First-principles data

Formula, Symmetry, Theory, Remark, Net moment per formula unit [μB]
Sn2AuPd, "P-3m1, #164", DFT (r2SCAN), -, 0.00
BiLa2Te, "I4_1/amd, #141", r²SCAN+rVV10, -, 0.00
Pd2HoSi2, "I4/mmm, #139", DFT (r2SCAN), 4f moments left out, 0.00
CsMnO4H4, "P-1, #2", r²SCAN+rVV10, -, 0.00
HgCaF4, "P4/mmm, #123", r²SCAN+rVV10, -, 0.00
AlTiMn2, "Fm-3m, #225", DFT (r2SCAN), -, 3.3
Sn4BaCs, "F-43m, #216", DFT (r2SCAN), -, 0.00
Na2CoV3O10, Pm, PBE+U, another spin order may be lower, 4.0
CuHgCdAlTe4, I-4, r²SCAN+rVV10, -, 0.00
Ga4Sb3As, "P-43m, #215", r²SCAN+rVV10, -, 0.00
AlGaMo, "I4_1md, #109", hybrid DFT (HSE06), -, 0.00
Pd7Ni, Fm-3m, optB86b-vdW+SOC, -, 2.66
Ga5AgMg2Li2, "P4_2/m, #84", DFT (r2SCAN), -, 0.00
AlGaSb2, "I-42d, #122", r²SCAN+rVV10, -, 0.00
EuMn2P2, P-3m1, DFT (r2SCAN), other calculations of this phase find no net moment, 15.98
NbTaTi2O8, "Immm, #71", DFT (r2SCAN), another spin order may be lower, 1.99
VLaGe3, "P6_3/mmc, #194", r²SCAN+rVV10, -, 0.00
AgPd2Ba8, "C2/m, #12", DFT (r2SCAN), -, 0.71
CaRh2, Fd-3m, DFT (r2SCAN), the magnetic order is undecided, 0.4
211 MAX phase AlHf2C, -, DFT (r2SCAN), -, 0.00
NbO(PO4), Cc, DFT (r2SCAN), -, 0.00
Cs5OsO6, C2/m, DFT (r2SCAN), -, 0.00
Ga4NbCaS, "P4/nmm, #129", DFT (r2SCAN), -, 0.00
RuFeCsAs2, "P4/nmm, #129", DFT (PBE), -, 0.00